Computed values

compound; symmetry; method; hole mass in HSE06, in the lightest direction [mₑ]; hole mass in HSE06, in the heaviest direction [mₑ]; least vertical distance from the holes' band to the next, near its edge, in HSE06 [eV]; assured density-of-states mass of the holes in HSE06 [mₑ]
CsK2Sb; Fm-3m; hybrid DFT (HSE06); 1.04; 1.04; 0.00; 2.58